DFT (r2SCAN) gives UPt4Ge12 (space group Im-3) a magnetisation of 0.077 T and a spin polarisation at Fermi level of 6 %. DFT (r2SCAN) predicts that the (221) surface of V6FeAl (space group Pm-3) has a surface energy of 2.78 J/m². DFT (r2SCAN) gives AlBa2In4Mg3 (space group P-4m2) a colour CIELAB (L*) of 79, a colour CIELAB (a*) of -2, a colour CIELAB (b*) of -5 and a colour CIELAB (C*) of 5. PET-OMat-S (machine-learned potential) predicts that Br3I3Rb2Zr (space group R3m) (1 + 1 superlattice) has a highest zone-centre vibration of the computed cell of 206.1 cm⁻¹. G0W0 from r2SCAN predicts that C2NbTa (space group P4/mmm) has a lifetime of electrons at 2 eV by G0W0 of 9.1 fs, an inelastic mean free path of electrons at 2 eV by G0W0 of 5.4 nm, an inelastic mean free path of electrons at 5 eV by G0W0 of 2.2 nm, a lifetime of holes at 2 eV by G0W0 of 13.3 fs and an inelastic mean free path of holes at 2 eV by G0W0 of 8.8 nm. r2SCAN+rVV10 predicts that Br5In2LiZn (space group Cmc21) has an energy of formation of -1.03 eV per atom. r2SCAN+rVV10 predicts that triclinic HfZrO4(001) [baddeleyite (001)] covered by cubic HfO2(110) has a work of separation of 2.01 J/m², a shortest distance across of 1.93 Å and an interface dipole of -1.27 eV. DFT (r2SCAN) predicts that Co2SiV (space group P4/mmm) has a plasma frequency of 3.98 eV, a rms Fermi velocity of 3.80 ×10⁵ m/s, a resistivity times mean free path of 13.2 ×10⁻¹⁶ Ω m², a lowest plasma frequency of 3.59 eV, a highest plasma frequency of 4.17 eV and a resistivity times mean free path along best axis of 12.2 ×10⁻¹⁶ Ω m². hybrid DFT (HSE06) gives Zn2SnSe4 (space group I-42m) a calculated band gap of 1.99 eV. vdW-DF2 gives CrF5Li2O (space group Cm) a net moment of 0.11 μB per atom. DFT (r2SCAN) gives Fe5TiZr4 (space group P4/mmm) a field gradient Vzz (Ti) of 0.97 ×10²¹ V/m², a field gradient's asymmetry (Ti) of 0.00, a quadrupole coupling size (Ti) of 5.81 MHz and a highest NQR line (Ti) of 1.24 MHz. DFT (r2SCAN) gives Cu2S5Sr2U (space group C2/m) a sizes of spin moments (with spin-orbit coupling, U) of 1.80 μB and a net spin moment (with spin-orbit coupling) of 1.90 μB per formula unit.